DFT results

| compound | symmetry | method | remark | result |
|---|---|---|---|---|
| Pt2ScInTe5 | P3m1 | r2SCAN+rVV10 | - | unit cell volume (18 atoms) 473.9 Å³ |
| ZnSnSe (zinc tin selenide) | P3m1, no. 156 | HSE | - | unit cell volume 68.17 Å³; number of atoms in the cell 3 |
| millerite-type NiSe | - | SevenNet-0 (machine-learned potential) | - | unit cell volume (hexagonal axes, Z = 9) 288.5 Å³ |
| C₄H₆N₂S₂Ge | Pmmn, no. 59 | r2SCAN+D3(BJ) | - | cell volume 391.7 Å³; number of atoms in the cell 30 |
| LiHF2 | R-3m | SevenNet-l3i5 (machine-learned potential) | - | conventional cell volume (hexagonal axes) 106.8 Å³; number of formula units Z 3 |
| Sc₈InS₄ (scandium indium sulfide) | I4/m, no. 87 | PET-OMat-S (machine-learned potential) | - | volume of the conventional unit cell (Z = 2) 542.2 Å³; volume per atom 20.85 Å³ |
| YScAg₄ intermetallic | C2/m, no. 12 | PET-OMat-S (machine-learned potential) | - | conventional cell volume 244.2 Å³; number of atoms in the cell 12 |
| ErPt₇ intermetallic | Fm-3m, no. 225 | r²SCAN | - | unit cell volume 513.9 Å³; number of atoms in the cell 32 |
| K3AgF6 | P21/c | r²SCAN | - | conventional cell volume (Z = 2) 348.4 Å³; volume per atom 17.42 Å³ |
| ZrCuGeAs | P4/nmm, no. 129 | r²SCAN | - | unit cell volume 133.2 Å³; number of formula units Z 2 |
| La2NiTiO6 | R-3 | HSE | not the ground state | unit-cell volume (hexagonal axes, 30 atoms) 359.9 Å³ |
| Na₁₆In₄S₇ (sodium indium sulfide) | Cmmm, no. 65 | r2SCAN+rVV10 | - | volume of the conventional unit cell (Z = 2) 1262 Å³ |
| LiSr₂AsO | P4/mmm, no. 123 | WC | - | unit-cell volume (5 atoms) 104.3 Å³ |
| MgZnTe₂ (magnesium zinc telluride) | Pmn2₁, no. 31 | LDA | - | unit cell volume 242.1 Å³; number of formula units Z 2 |
| Ag₃Cu₂In intermetallic | P-6m2, no. 187 | GGA-PBEsol | - | volume of the conventional unit cell 95.63 Å³; number of formula units Z 1 |
| SrAu2Si2 | I4/mmm | GGA-PBE | - | volume of the conventional unit cell (Z = 2) 202.4 Å³ |